DFT results

At the DFT-r2SCAN level, CaSiSe3 (Pm-3m, cubic) shows a unit cell volume of 117.2 Å³ and a number of formula units Z of 1.

According to vdW-DF2, Ca2Ir3Si (R-3m) has a unit cell volume (hexagonal axes) of 340.1 Å³ and a number of formula units Z of 3.

According to DFT (LDA), HgZn5Se2Te4 (P3m1, trigonal) has a unit cell volume of 318.2 Å³, a number of atoms in the cell of 12 and a volume per atom of 26.52 Å³.

At the DFT-PBEsol level, FeIr2Ni8 (C2/m, monoclinic) shows a unit cell volume of 246.6 Å³ and a number of formula units Z of 2.

At the r2SCAN+rVV10 level, RbMoRe2As3 (P21/m, monoclinic) shows a unit cell volume of 334.0 Å³ and a number of formula units Z of 2.

According to DFT-PBEsol, Y3NbRu4 (P4/mmm, tetragonal) has a unit cell volume of 143.9 Å³, a number of formula units Z of 1 and a volume per atom of 17.99 Å³.

According to r2SCAN+U, Ba5FeCr2O8 (Pmmm, orthorhombic) has a unit cell volume of 271.8 Å³, a number of atoms in the cell of 16 and a volume per atom of 16.99 Å³.

At the DFT-r2SCAN level, fcc iridium (Fm-3m, cubic) shows a unit cell volume (4 atoms) of 56.81 Å³ and a volume per atom of 14.20 Å³.

According to r2SCAN+rVV10, indium(I) bromide (InBr) (Fm-3m, cubic) has a unit cell volume (8 atoms) of 281.0 Å³.

According to DFT-PBEsol, ilmenite LN has a unit cell volume (hexagonal axes) of 330.6 Å³ and a number of formula units Z of 6.

At the DFT-HSE06 level, Ti5WO13 (P-1) shows a unit cell volume of 404.7 Å³ and a number of formula units Z of 2.

According to DFT-r2SCAN, TaVP4 (Cm, monoclinic) has a unit cell volume (12 atoms) of 177.8 Å³.

According to r2SCAN+rVV10, In3TaSe4 (I-43m, cubic) has a unit cell volume (16 atoms) of 471.2 Å³.

According to DFT-r2SCAN, Li7Ag5Se6 (C2) has a unit cell volume (Z = 2) of 702.4 Å³.

According to DFT-r2SCAN, Cu2MnSiS3Te (Cm, monoclinic) (remark: not the ground state) has a unit cell volume (Z = 2) of 324.4 Å³.

At the PET-OMat-S (machine-learned potential) level, MAX-phase Ti2CGe shows a unit cell volume (8 atoms) of 107.5 Å³.

According to r2SCAN+rVV10, HgZnS2 (I-42d, tetragonal) has a unit cell volume (16 atoms) of 354.9 Å³ and a volume per atom of 22.18 Å³.

At the MACE-MPA-0 (machine-learned potential) level, In2AsSb (P3m1, trigonal) shows a unit cell volume of 394.4 Å³ and a number of atoms in the cell of 12.

According to PET-OMAD-S (machine-learned potential), Co3NiSi8 (R-3m, rhombohedral) has a unit cell volume (hexagonal axes, Z = 3) of 452.7 Å³.

At the DFT-r2SCAN level, Sn3PbTe4 (Pm-3m) shows a unit cell volume of 263.9 Å³, a number of atoms in the cell of 8 and a volume per atom of 32.99 Å³.

At the rev-vdW-DF2 level, magnesium cyanamide (MgCN2) (R-3m, rhombohedral) shows a unit cell volume (hexagonal axes) of 131.5 Å³ and a number of atoms in the cell of 12.

At the DFT (LDA) level, CuTi4AlSe8 (F-43m) (remark: doubtful) shows a unit cell volume (56 atoms) of 1129 Å³.

At the vdW-DF3-opt2 level, 3R-tantalum diselenide shows a unit cell volume (hexagonal axes, Z = 3) of 197.0 Å³.

According to DFT-r2SCAN, tungsten(VI) oxide (WO3) (Cmcm, orthorhombic) has a unit cell volume of 224.8 Å³ and a number of formula units Z of 4.

According to GFN1-xTB (tight binding), zinc blende gallium(III) phosphide (F-43m, cubic) has a unit cell volume of 180.5 Å³, a number of formula units Z of 4 and a volume per atom of 22.56 Å³.

According to DFT-HSE06, Ir2MnAl (P4/mmm, tetragonal) has a unit cell volume of 55.43 Å³ and a number of formula units Z of 1.

At the vdW-DF3-opt2 level, monoclinic lanthanum vanadate shows a unit cell volume (Z = 4) of 331.4 Å³ and a volume per atom of 13.81 Å³.

At the BLYP level, MgCrO2 (P4/mmm, tetragonal) (remark: not the ground state) shows a unit cell volume (4 atoms) of 41.31 Å³.

At the DFT-r2SCAN level, Fe7Te6 (Cmm2, orthorhombic) shows a unit cell volume of 619.8 Å³ and a number of atoms in the cell of 26.

According to DFT-PBEsol, Sr4CdHgAs4 (Cm) has a unit cell volume (20 atoms) of 558.4 Å³.

According to rVV10, W2O2Cl5F (C2/m) has a unit cell volume of 450.4 Å³ and a number of atoms in the cell of 20.

At the EAM (force field) level, WMoPtAl (F-43m, cubic) shows a unit cell volume of 264.0 Å³, a number of formula units Z of 4 and a volume per atom of 16.50 Å³.